Simulation summary

r2SCAN meta-GGA predicts that CdTaO3F [P21/m, No. 11] has a distance to the next valence band of 0.00 eV.
r2SCANh gives Y8MnTi4Sn3O28 [P2/m, No. 10] a theoretical band gap of 3.60 eV.
HSE06 + spin-orbit coupling predicts that mobile electrons in BaTiTeO6 [P312, No. 149] has a highest power factor over relaxation time (300 K) of 5.1 ×10¹⁰ W/(m K² s), a highest power factor over relaxation time (600 K) of 14 ×10¹⁰ W/(m K² s) and a highest power factor over relaxation time (900 K) of 21 ×10¹⁰ W/(m K² s).
r2SCAN meta-GGA predicts that Sc7Ir2Se2 [Imm2, No. 44] has a states at the Fermi level per eV per atom of its element (Sc 3d) of 0.63, a states at the Fermi level per eV per atom of its element (Ir 5d) of 0.16 and a states at the Fermi level per eV per atom of its element (Se 4p) of 0.019.
r2SCAN meta-GGA predicts that Sc4SeS5 [C2/m, No. 12] (calculated at 300 K) has a lattice thermal conductivity within one 100 nm grain (a) of 2.9 W/(m K), a lattice thermal conductivity within one 100 nm grain (b) of 6.2 W/(m K) and a lattice thermal conductivity within one 100 nm grain (c) of 1.9 W/(m K).
r2SCAN+rVV10 with HSE06 band edges predicts that interstitial H in HgZn3Te4 [Pmn21] (in the growth that favours it most) has a formation energy with Fermi level at valence band top (charge +1) of 1.34 eV, a formation energy with Fermi level at valence band top (charge 0) of 2.63 eV and a formation energy with Fermi level at valence band top (charge -1) of 2.97 eV.
PET-OMAD-S (machine-learned potential) gives VS2 [P63mc] (remark: doubtful: it includes the strain energy of another functional's geometry) a formation energy of -0.95 eV/atom.
r2SCAN meta-GGA predicts that a (1 1 1)-oriented surface of double perovskite Ba2HoRuO6 (half a layer of Ho termination above BaO3, from the bulk band edges) (remark: 4f levels left out) has a surface ionization energy of 2.47 eV.